{"compound": "rhombohedral Li2Si4O9 (lithium tetrasilicate)", "space_group": "R3, rhombohedral", "method": "r²SCAN+rVV10", "conventional cell volume (hexagonal axes) [Å³]": 1864, "number of atoms in the cell": 135, "volume per atom [Å³]": 13.81}
{"compound": "SrCa3Ag", "space_group": "P21/m", "method": "r²SCAN", "unit cell volume (Z = 2) [Å³]": 394.9}
{"compound": "tetragonal Cs2SnCl4I2", "space_group": "I4/mmm, tetragonal", "method": "GGA-PBEsol", "unit cell volume (Z = 2) [Å³]": 628.8, "volume per atom [Å³]": 34.93}
{"compound": "orthorhombic Mo4N3", "space_group": "Cmmm, orthorhombic", "method": "PET-OMAD-S (machine-learned potential)", "conventional cell volume [Å³]": 148.4, "number of atoms in the cell": 14, "volume per atom [Å³]": 10.60}
{"compound": "VAl12", "space_group": "Im-3", "method": "PET-OMat-S (machine-learned potential)", "cell volume V [Å³]": 434.9, "number of atoms in the cell": 26}
{"compound": "rhombohedral Ga3NO3", "space_group": "R-3m, rhombohedral", "method": "r²SCAN", "volume of the conventional unit cell (hexagonal axes, 42 atoms) [Å³]": 430.1}
{"compound": "tetragonal TiCrAl6", "space_group": "P4/mmm, tetragonal", "method": "LDA", "remark": "doubtful", "cell volume V [Å³]": 114.6, "number of formula units Z": 1, "volume per atom [Å³]": 14.33}
{"compound": "monoclinic Li2Zr5N7", "space_group": "C2/m, monoclinic", "method": "r²SCAN", "volume of the conventional unit cell (Z = 2) [Å³]": 325.4}
{"compound": "trigonal Zn2SnS3", "space_group": "P-3m1, trigonal", "method": "PET-OMat-S (machine-learned potential)", "unit cell volume [Å³]": 115.2, "number of atoms in the cell": 6}
{"compound": "orthorhombic CaSc3Ge4", "space_group": "Pmm2, orthorhombic", "method": "r²SCAN", "unit cell volume (Z = 1) [Å³]": 162.6}
{"compound": "SrMgSCl2", "space_group": "P2/m", "method": "rev-vdW-DF2", "conventional cell volume (10 atoms) [Å³]": 252.2}
{"compound": "tetragonal BaAg2O2", "space_group": "I41/amd, tetragonal", "method": "Hartree-Fock", "conventional cell volume (20 atoms) [Å³]": 413.9}
{"compound": "rhombohedral LaAlO3", "space_group": "R-3c", "method": "PET-MAD-S 1.6 (machine-learned potential)", "volume of the conventional unit cell (hexagonal axes) [Å³]": 324.0, "number of atoms in the cell": 30}
{"compound": "Ni5Li", "space_group": "P4/mmm", "method": "rev-vdW-DF2", "unit cell volume [Å³]": 65.81, "number of atoms in the cell": 6, "volume per atom [Å³]": 10.97}
{"compound": "swedenborgite BaCaFe4O7", "space_group": "Pna21, orthorhombic", "method": "r²SCAN+U", "unit cell volume [Å³]": 727.0, "number of formula units Z": 4}
{"compound": "Ba3Pd20O40", "space_group": "Cm", "method": "r²SCAN", "volume of the unit cell (126 atoms) [Å³]": 1562, "volume per atom [Å³]": 12.40}
{"compound": "rhombohedral HfZrC2", "space_group": "R-3m, rhombohedral", "method": "GGA-PBE", "volume of the unit cell (hexagonal axes) [Å³]": 153.6, "number of formula units Z": 3, "volume per atom [Å³]": 12.80}
{"compound": "orthorhombic Ta4CN3", "space_group": "Pmm2, orthorhombic", "method": "LAK", "unit cell volume (8 atoms) [Å³]": 89.83}
{"compound": "trigonal CdZnO2", "space_group": "P3m1, trigonal", "method": "PET-MAD-S 1.6 (machine-learned potential)", "unit cell volume [Å³]": 55.57, "number of atoms in the cell": 4}
{"compound": "tetragonal SrCaZr2O6", "space_group": "P4/mmm, tetragonal", "method": "rigid-ion Morse (force field)", "unit-cell volume (10 atoms) [Å³]": 142.0}
{"compound": "tetragonal Pb5STe4", "space_group": "I4/mmm, tetragonal", "method": "GGA-PBE", "conventional cell volume [Å³]": 677.3, "number of formula units Z": 2, "volume per atom [Å³]": 33.86}
{"compound": "cubic titanium dioxide", "space_group": "Fm-3m, cubic", "method": "LDA", "unit-cell volume (Z = 4) [Å³]": 106.7}
{"compound": "zincblende magnesium sulfide", "method": "r²SCAN", "unit cell volume (Z = 4) [Å³]": 181.5}
{"compound": "monoclinic TlBaLaCuO5", "space_group": "P21, monoclinic", "method": "r²SCAN", "volume of the conventional unit cell (Z = 2) [Å³]": 269.1}
{"compound": "rhombohedral Hf2CN", "space_group": "R-3m, rhombohedral", "method": "GGA-PBE", "unit cell volume (hexagonal axes) [Å³]": 145.5, "number of formula units Z": 3}
{"compound": "Rh2P", "space_group": "Fm-3m", "method": "GGA-PBE", "cell volume (12 atoms) [Å³]": 172.5, "volume per atom [Å³]": 14.38}
{"compound": "tetragonal Fe4Al3", "space_group": "I4/mmm, tetragonal", "method": "r²SCAN", "volume of the conventional unit cell (14 atoms) [Å³]": 178.1}
{"compound": "KMgSb", "space_group": "P4/nmm", "method": "rev-vdW-DF2", "cell volume V (6 atoms) [Å³]": 189.0}
{"compound": "trigonal SnZn2SeTe2", "space_group": "P3m1, trigonal", "method": "PET-OMat-S (machine-learned potential)", "unit cell volume (Z = 1) [Å³]": 190.6}
{"compound": "Rb2In2As2O", "space_group": "C2/m", "method": "r²SCAN+rVV10", "conventional cell volume (Z = 2) [Å³]": 378.0}
{"compound": "RhCu2", "space_group": "I4/mmm", "method": "SevenNet-0 (machine-learned potential)", "conventional cell volume [Å³]": 77.56, "number of atoms in the cell": 6, "volume per atom [Å³]": 12.93}
{"compound": "monoclinic CsBaScGe2O7", "space_group": "P21/m, monoclinic", "method": "r²SCAN", "volume of the unit cell (24 atoms) [Å³]": 371.0}